First-principles data

[PET-MAD-S 1.6 (machine-learned potential)] hexagonal CdTe: unit cell volume (Z = 2) = 140.9 Å³
[revTPSS] ErPdBi in F-43m: cell volume V (Z = 4) = 287.4 Å³, volume per atom = 23.95 Å³
[HSE06] Cs2AcBiTe4 in P2/m: unit cell volume = 350.9 Å³, number of formula units Z = 1
[r2SCAN] FeO in P42/mmc (remark: not the ground state; doubtful: the cell isn't fully relaxed): unit cell volume = 40.23 Å³, number of formula units Z = 2
[LDA] NiSi3P4 in I-42m: unit cell volume = 269.3 Å³, number of atoms in the cell = 16
[PBEsol] Mg2CuZnO4 in P4/mmm: cell volume V (8 atoms) = 75.02 Å³
[r2SCAN] TiMo3B8 in P21/m: unit cell volume = 212.4 Å³, number of atoms in the cell = 24
[PBEsol] Bi2Sb2Se3Te3 in C2/m: unit cell volume = 603.1 Å³, number of formula units Z = 2
[vdW-DF3-opt2] 3R-MoS2 in R3m: cell volume V (hexagonal axes, 9 atoms) = 159.2 Å³
[r2SCAN] ScMnGa in P4/nmm (remark: doubtful): conventional cell volume = 108.6 Å³, number of formula units Z = 2
[r2SCAN] BaPdO3 in R-3m: volume of the unit cell (hexagonal axes, Z = 9) = 649.8 Å³
[r2SCAN] TiRhPdCu in Pmmm: volume of the unit cell = 54.99 Å³, number of formula units Z = 1, volume per atom = 13.75 Å³
[r2SCAN] Sc3ZrN3 in I-43m: unit cell volume = 747.0 Å³, number of atoms in the cell = 56, volume per atom = 13.34 Å³
[r2SCAN] CaAl2Si3O10·2H2O in Cc: unit cell volume (88 atoms) = 1112 Å³
[PBEsol] Sc3Ni4Si4 in Immm: unit-cell volume = 304.9 Å³, number of atoms in the cell = 22
[r2SCAN] TiTa8N in P4/nmm: unit-cell volume = 330.6 Å³, number of atoms in the cell = 20
[PBE] h-ScN in P63/mmc: volume of the conventional unit cell = 54.24 Å³, number of formula units Z = 2
[HSE06] H4NCl in P-43m: unit-cell volume = 57.30 Å³, number of formula units Z = 1
[PBEsol] Cd2ZnS2Te in P3m1: unit cell volume (6 atoms) = 154.2 Å³
[r2SCAN] SnWO5 in Pmn21: volume of the unit cell (Z = 2) = 196.8 Å³
[r2SCAN] Ta4FeSi in P4/mcc: cell volume V = 191.8 Å³, number of atoms in the cell = 12
[HSE06] layered α-LiAlO2: volume of the unit cell (hexagonal axes) = 95.64 Å³, number of formula units Z = 3
[HSE06] Li3CuS2 in Ibam: conventional cell volume = 385.2 Å³, number of formula units Z = 4
[PBE] LiMgPt2 in P63/mmc: volume of the conventional unit cell (Z = 2) = 122.2 Å³
[optPBE-vdW] Ga2PbBr6 in R3: unit cell volume (hexagonal axes) = 944.3 Å³, number of formula units Z = 3
[HSE06+D3] In3AlSe3S in P1: cell volume V (8 atoms) = 224.3 Å³
[PBEsol] langasite-type Ca3Ga3Si2NbO14: unit cell volume = 280.8 Å³, number of formula units Z = 1, volume per atom = 12.21 Å³
[SevenNet-0 (machine-learned potential)] MnFeCo6Ga4 in I4/mmm: cell volume V = 283.3 Å³, number of formula units Z = 2
[r2SCAN] Ca2Al2O5 in Pbam: volume of the unit cell (Z = 2) = 195.8 Å³
[r2SCAN+U+rVV10] CuMnCl3 in R-3: unit cell volume (hexagonal axes) = 625.5 Å³, number of formula units Z = 6
[PBEsol] CsMnFeO6 in P312: unit cell volume (Z = 1) = 134.6 Å³
[PBEsol] LiYCu2P2 in P-3m1: unit cell volume = 86.66 Å³, number of formula units Z = 1